First-principles data

a (001)-oriented Ca2NiRuO6 surface in C2/m (outermost layer half a layer of Ni, subsurface O) was studied in r2SCAN, where its local magnetic moment of the topmost Ni atoms equals 1.35 μB.